According to GGA-PBEsol, Rh3CrAs4 (space group Pm) has a unit cell volume of 119.9 Å³ and a number of formula units Z of 1.
According to MACE-MPA-0 (machine-learned potential), La2Ni2Ga (space group C2/c) has a volume of the conventional unit cell of 413.3 Å³ and a number of formula units Z of 4.
According to r²SCAN, CdAl2O4 (space group P-42m) has a volume of the conventional unit cell of 91.95 Å³ and a number of atoms in the cell of 7.
According to HSE, Tl2WO4 (space group I4/mmm) has a volume of the conventional unit cell (Z = 2) of 243.5 Å³.
According to GGA-PBEsol, YPt2Zn3 (space group P6/mmm) has a conventional cell volume of 100.3 Å³ and a number of atoms in the cell of 6.
At the r²SCAN+rVV10 level, Sr8As5P (space group I-4) shows a cell volume V of 825.2 Å³ and a number of formula units Z of 2.
At the r²SCAN+rVV10 level, LiBi2 (space group P4/mmm) shows a volume of the conventional unit cell of 161.3 Å³ and a number of formula units Z of 2.
According to MACE-MPA-0 (machine-learned potential), SrIn2O4 (space group C2) has a unit cell volume (Z = 4) of 447.8 Å³.
According to HSE, Sc5P4As (space group Immm) has a volume of the conventional unit cell of 380.6 Å³ and a number of formula units Z of 2.
At the r²SCAN level, Mg3Sc3Zn2Al (space group P-62m) shows a conventional cell volume (9 atoms) of 180.5 Å³.
According to r²SCAN, LaRh4Sb12 (space group Im-3) has a unit cell volume of 828.6 Å³ and a number of atoms in the cell of 34.
According to r²SCAN, K4MnO4 (space group P-1) has a unit cell volume (18 atoms) of 326.2 Å³.
According to GGA-PBEsol, Ga2Te5 (space group I4/m) has a volume of the conventional unit cell (14 atoms) of 420.4 Å³.
At the optB88-vdW level, MoP4 (space group C2/c) shows a cell volume of 336.5 Å³ and a number of atoms in the cell of 20.
According to GGA-PBEsol, TaCuCoAl (space group P4mm) has a volume of the unit cell (Z = 1) of 52.11 Å³ and a volume per atom of 13.03 Å³.
According to r²SCAN+rVV10, Li2EuTe2 (space group P-3m1) has a unit cell volume of 138.0 Å³ and a number of atoms in the cell of 5.
According to GGA-PBE, Cd3ZnO4 (space group C2/m) has a volume of the conventional unit cell of 202.9 Å³ and a number of atoms in the cell of 16.
According to GGA-PBEsol, GaAlAs2 (space group P2/m) has a unit-cell volume of 187.3 Å³ and a number of atoms in the cell of 8.
According to GGA-PBEsol, GaAlSb2 (space group P-4m2) has a unit-cell volume (4 atoms) of 115.3 Å³ and a volume per atom of 28.84 Å³.
At the PET-OMat-S (machine-learned potential) level, LaNiGe2 (space group Pnma) shows a unit cell volume of 315.9 Å³ and a number of atoms in the cell of 16.
At the PET-OMAD-S (machine-learned potential) level, B4N3Sb (space group P3m1) shows a volume of the conventional unit cell of 69.84 Å³ and a number of formula units Z of 1.
According to MACE-MPA-0 (machine-learned potential), Sc2PbSnO6 (space group P4/mmm) has a unit cell volume of 148.0 Å³ and a number of formula units Z of 1.
At the LDA level, ZnSiAs2 (space group P3m1) shows a unit cell volume (4 atoms) of 83.87 Å³.
According to GFN1-xTB (tight binding), Pb4SnTe5 (space group R-3m) has a cell volume V (hexagonal axes) of 874.6 Å³ and a number of formula units Z of 3.